{"formula": "Ba3AlO5", "sg": "I4/mcm", "xc": "r²SCAN", "N(E) within ~0.4 eV of E_F [states/eV per atom]": 0.801}
{"formula": "Cu2HfTe2S", "sg": "C2/m", "case": "N replacing Te, Wyckoff position 4i (0.07, 0, 0.79), at the chemical potential limit that most favours the defect", "xc": "r2SCAN with HSE06 band edges", "defect formation energy E^f for a mid-gap Fermi level [eV]": 1.65}
{"formula": "Ho9CSb5O4", "sg": "P4/n", "case": "121Sb Mössbauer spectrum", "xc": "r²SCAN", "average Mössbauer isomer shift (IS) referenced to InSb [mm/s]": 1.55}
{"formula": "Nb13In3", "sg": "Amm2", "xc": "r²SCAN", "plasma frequency ω_p [eV]": 3.27, "rms electron group velocity at E_F [×10⁵ m/s]": 2.88, "ρλ [×10⁻¹⁶ Ω m²]": 14.3, "min. plasma freq. [eV]": 3.01, "largest intraband plasma frequency [eV]": 3.64, "ρλ product along the best axis [×10⁻¹⁶ Ω m²]": 11.7}
{"formula": "ScSe", "sg": "P63/mmc", "xc": "r²SCAN", "V_zz(Sc) [×10²¹ V/m²]": 0.26, "electric field gradient asymmetry η at the scandium nucleus": 0.00, "magnitude of e²qQ/h at the Sc site [MHz]": 1.38, "highest nuclear quadrupole resonance frequency of scandium [MHz]": 0.296, "V_zz(Se) [×10²¹ V/m²]": -0.18, "electric field gradient asymmetry η at the selenium nucleus": 0.00}
{"formula": "body-centered cubic Mg", "case": "(110) surface plane, terminated by Mg over Mg", "xc": "r²SCAN", "work function Φ [eV]": 3.82, "experiment": "Mg (P63/mmc): work function 3.7 eV (photoelectric)"}
{"formula": "CsClO3", "sg": "R3m", "case": "electrons as charge carriers", "xc": "r2SCAN+SOC", "absolute Seebeck coefficient S(T = 900 K) at doping level N = 1e+18 cm⁻³ [uV/K]": -770, "absolute Seebeck coefficient S(T = 900 K) at doping level N = 1e+19 cm⁻³ [uV/K]": -572, "absolute Seebeck coefficient S(T = 900 K) at doping level N = 1e+20 cm⁻³ [uV/K]": -375, "absolute Seebeck coefficient S(T = 900 K) at doping level N = 1e+21 cm⁻³ [uV/K]": -193}
{"formula": "SrLaCu2Ge12", "sg": "I4/mmm", "xc": "PBEsol", "N(E) within ~0.4 eV of E_F [states/eV per atom]": 0.446}
{"formula": "Y5Mg4Cu", "sg": "P4/mmm", "xc": "r²SCAN", "plasma frequency ω_p [eV]": 3.20, "rms electron group velocity at E_F [×10⁵ m/s]": 3.71, "ρλ [×10⁻¹⁶ Ω m²]": 19.0, "min. plasma freq. [eV]": 3.19, "largest intraband plasma frequency [eV]": 3.20, "ρλ product along the best axis [×10⁻¹⁶ Ω m²]": 18.6}
{"formula": "Ta2O5", "sg": "Pmmn", "case": "holes", "xc": "HSE06+SOC", "absolute Seebeck coefficient S(T = 300 K) at doping level N = 1e+18 cm⁻³ [uV/K]": 662, "absolute Seebeck coefficient S(T = 300 K) at doping level N = 1e+19 cm⁻³ [uV/K]": 464, "absolute Seebeck coefficient S(T = 300 K) at doping level N = 1e+20 cm⁻³ [uV/K]": 266, "absolute Seebeck coefficient S(T = 300 K) at doping level N = 1e+21 cm⁻³ [uV/K]": 97}
{"formula": "La2IrAu", "sg": "P21/m", "xc": "r²SCAN", "C_abs/V of a small sphere in water (400–700 nm) [μm²/μm³]": 13, "C_abs/V of a small sphere in water (700–1350 nm) [μm²/μm³]": 8.6}
{"formula": "Y2AgGe6", "sg": "Amm2", "xc": "SevenNet-l3i5 (machine-learned potential)", "remark": "without LO-TO splitting", "maximum zone-center phonon frequency (no LO-TO splitting) [cm^-1]": 221}
{"formula": "Fe5Co3", "sg": "Cmmm", "xc": "r²SCAN", "Im ε_inter at ħω = 0.5 eV": 20, "Im ε_inter at ħω = 0.75 eV": 36, "Im ε_inter at ħω = 1 eV": 33, "Im ε_inter at ħω = 1.25 eV": 22, "Im ε_inter at ħω = 1.5 eV": 21, "Im ε_inter at ħω = 2 eV": 19}
{"formula": "PtZn7Ni", "sg": "Fmm2", "case": "cell parameters taken from PtZn7Ag", "xc": "PBEsol", "Debye characteristic temperature from elastic data [K]": 235.9}
{"formula": "Ba2NiBr6", "sg": "P21/c", "xc": "r2SCAN+U+rVV10", "NN Ni–Br separation [angstrom]": 2.54, "NN Ba–Br separation [angstrom]": 3.23}
{"formula": "ordered Sc3Ga0.5Al0.5", "sg": "P-6m2", "xc": "r²SCAN", "ρ [g/cm^3]": 3.552, "mean nearest-neighbor separation [angstrom]": 3.042, "lattice parameter a [angstrom]": 6.283, "lattice constant c [angstrom]": 5.011, "avg. NN distance at the Sc site (12 neighbors) [angstrom]": 3.123}